First-principles data

1. LaYZnIn in F-43m: DFT-r2SCAN Fermi-level DOS projected onto La 5d orbitals (per eV per La atom) 1.22, Fermi-level DOS projected onto La 4f orbitals (per eV per La atom) 0.10, Fermi-level DOS projected onto Y 4d orbitals (per eV per Y atom) 1.31, Fermi-level DOS projected onto Zn 3d orbitals (per eV per Zn atom) 0.012, Fermi-level DOS projected onto In 5s orbitals (per eV per In atom) 0.030, Fermi-level DOS projected onto In 5p orbitals (per eV per In atom) 0.15